| Crystal | Space group | Method | Remark | Result | experiment |
|---|---|---|---|---|---|
| TaGaBa₂O₆ | Fm3̄m | r²SCAN | - | computed smallest direct band-gap energy Eg,dir 4.46 eV; computed E_gap with SO coupling 4.35 eV | - |
| LiMgN₂H₁₈B₃ | P6₃/m | r²SCAN | - | computed smallest direct band-gap energy Eg,dir 6.99 eV | - |
| DyI₃ | C2/m | HSE | 4f levels left out | computed smallest direct band-gap energy Eg,dir 3.53 eV; computed E_gap with SO coupling 3.21 eV; computed minimum direct band gap with spin-orbit coupling 3.39 eV | - |
| Zn₂CsBr₅ | P2₁/m | r2SCAN+rVV10 | - | computed smallest direct band-gap energy Eg,dir 3.79 eV | - |
| Ba2MnF7 | C2/m | r2SCAN+U | - | computed smallest direct band-gap energy Eg,dir 2.28 eV | - |
| PuSr₂Cs₃O₆ | C2/m | HSE | - | computed smallest direct band-gap energy Eg,dir 3.15 eV | - |
| C₁₈H₃₂CdN₆O₆S₂ | P1̄ | HSE | - | computed smallest direct band-gap energy Eg,dir 3.87 eV; computed E_gap with SO coupling 3.83 eV | - |
| Be₁₃Cu₂Te₁₄ | P3m1 | HSE | - | computed smallest direct band-gap energy Eg,dir 2.18 eV | - |
| ZnCuAgSiTe₄ | I4̄ | r2SCAN+rVV10 | - | computed smallest direct band-gap energy Eg,dir 0.46 eV; computed E_gap with SO coupling 0.29 eV | - |
| BaCa2PtO5 | Immm | HSE | - | computed smallest direct band-gap energy Eg,dir 2.39 eV; computed E_gap with SO coupling 1.59 eV; computed minimum direct band gap with spin-orbit coupling 2.43 eV | - |
| TaScMg₂O₆ | R3 | HSE | - | computed smallest direct band-gap energy Eg,dir 6.24 eV | - |
| KH₃Se₂O₆ | Pbcn | B3LYP | - | computed smallest direct band-gap energy Eg,dir 6.67 eV | optical gap 4.9 eV (single crystal, 298 K, approximate value, optical absorption edge) |
| erbium gallium garnet (Ga₅Er₃O₁₂) | - | HSE06+D3 | 4f levels left out | computed smallest direct band-gap energy Eg,dir 5.47 eV; computed E_gap with SO coupling 5.46 eV | - |
| ZnKAsCl₆ | P312 | r2SCAN+rVV10 | - | computed smallest direct band-gap energy Eg,dir 3.75 eV | - |
| m-VLaO₄ | - | PBE0 | - | computed smallest direct band-gap energy Eg,dir 6.15 eV | - |
| Ba3WO6 | P21/c | HSE | - | computed smallest direct band-gap energy Eg,dir 4.39 eV; computed E_gap with SO coupling 4.24 eV; computed minimum direct band gap with spin-orbit coupling 4.37 eV | - |
| MnLaN₃ | Cmcm | r²SCAN | - | computed smallest direct band-gap energy Eg,dir 0.27 eV | - |
| Sr₃S₂Cl₂ | C2/m | HSE | - | computed smallest direct band-gap energy Eg,dir 4.53 eV; computed E_gap with SO coupling 4.25 eV | - |
| RhBiO₄ | I4₁md | HSE | - | computed smallest direct band-gap energy Eg,dir 0.48 eV | - |
| NpAcTmO₆ | P3̄1c | HSE | 4f levels left out | computed smallest direct band-gap energy Eg,dir 3.95 eV | - |
| Nb₂OTe₄Cl₁₀ | P1̄ | HSE | - | computed smallest direct band-gap energy Eg,dir 1.62 eV; computed E_gap with SO coupling 1.52 eV; computed minimum direct band gap with spin-orbit coupling 1.67 eV | - |
| Na2CdThS4 | P2/m | HSE | - | computed smallest direct band-gap energy Eg,dir 3.04 eV; computed E_gap with SO coupling 2.92 eV; computed minimum direct band gap with spin-orbit coupling 3.04 eV | - |
| K₂MgC₂O₆ | R3̄m | rev-vdW-DF2 | - | computed smallest direct band-gap energy Eg,dir 4.08 eV | - |
| MnBr₃ | P1̄ | HSE | - | computed smallest direct band-gap energy Eg,dir 1.48 eV | - |
| SnRb₃F₇ | Cm | r²SCAN | - | computed smallest direct band-gap energy Eg,dir 5.22 eV; computed E_gap with SO coupling 5.12 eV | - |
| BiAgK₂ | Cmcm | HSE | - | computed smallest direct band-gap energy Eg,dir 1.65 eV; computed E_gap with SO coupling 1.12 eV; computed minimum direct band gap with spin-orbit coupling 1.27 eV | - |
| type-a CuKF₃ | - | HSEsol | - | computed smallest direct band-gap energy Eg,dir 4.37 eV | - |
| Fe₂Tl₃Cl₉ | P3̄m1 | HSE | - | computed smallest direct band-gap energy Eg,dir 2.81 eV; computed E_gap with SO coupling 2.72 eV | - |
| CuYRaSe₃ | Cmcm | HSE | - | computed smallest direct band-gap energy Eg,dir 2.14 eV; computed E_gap with SO coupling 1.74 eV; computed minimum direct band gap with spin-orbit coupling 2.06 eV | - |
| Li2DyErS4 | P2/m | HSE | 4f levels left out | computed smallest direct band-gap energy Eg,dir 2.89 eV | - |
| BiMgO3 | P21/c | HSE | - | computed smallest direct band-gap energy Eg,dir 2.74 eV; computed E_gap with SO coupling 2.19 eV; computed minimum direct band gap with spin-orbit coupling 2.63 eV | - |
| MoCsH₂Br₈ | P1̄ | HSE | - | computed smallest direct band-gap energy Eg,dir 1.19 eV | - |